First-principles data

* Ni2TaS3 (space group P2_1/m): r2SCAN+rVV10 energy above hull 102 meV/atom, cohesive energy 5.30 eV/atom, states at Fermi level 0.58 per eV per atom, unenhanced Sommerfeld coefficient 8.28 mJ/(mol K²), density 6.40 g/cm³, formation energy with spin-orbit coupling -0.733 eV/atom
* NbGa (space group I41/amd): r2SCAN meta-GGA energy above hull 22 meV/atom, cohesive energy 5.04 eV/atom, states at Fermi level 0.25 per eV per atom, unenhanced Sommerfeld coefficient 1.18 mJ/(mol K²), density 8.17 g/cm³
* amorphous Ta31Hf28Ti21Ge20 oxide: r2SCAN+rVV10 (remark: a learned potential made the glass) vibrational entropy at 300 K 2.33 k_B per atom, zero-point energy 73.1 meV/atom
* FeMn2V3 (space group P4/mmm), (110) face, 8.0 Å thick: PBEsol+DMFT electronic heat capacity coefficient γ 51.360 mJ/(mol K²)